| Formula | Symmetry | Functional | Result |
|---|---|---|---|
| KZr2Se4 | Cmcm | r²SCAN+rVV10, harmonic | upper-to-lower edge frequency ratio of the lowest phonon band gap (r2SCAN, 1 if no gap) 1; ZPVE (r²SCAN) 26.0 meV per atom; r2SCAN vibrational entropy at 298 K 264.6 J/(mol K) |
| SrScPt | P4/nmm | r²SCAN+rVV10, harmonic | upper-to-lower edge frequency ratio of the lowest phonon band gap (r2SCAN, 1 if no gap) 1.08; ZPVE (r²SCAN) 22.7 meV per atom; r2SCAN vibrational entropy at 298 K 130.2 J/(mol K) |
| Ti5C3O2 | C2/m | r²SCAN, harmonic | upper-to-lower edge frequency ratio of the lowest phonon band gap (r2SCAN, 1 if no gap) 1.15; ZPVE (r²SCAN) 73.7 meV per atom; r2SCAN vibrational entropy at 298 K 151 J/(mol K) |
| L10 NiZn | - | r²SCAN, harmonic | upper-to-lower edge frequency ratio of the lowest phonon band gap (r2SCAN, 1 if no gap) 1; ZPVE (r²SCAN) 34.1 meV per atom; r2SCAN vibrational entropy at 298 K 60.6 J/(mol K) |
| cubic perovskite BaSnO3 | - | r²SCAN, harmonic | upper-to-lower edge frequency ratio of the lowest phonon band gap (r2SCAN, 1 if no gap) 1.12; ZPVE (r²SCAN) 54.2 meV per atom; r2SCAN vibrational entropy at 298 K 120.0 J/(mol K); octahedral rotation mode frequency (r2SCAN, negative means imaginary) 77 cm⁻¹ |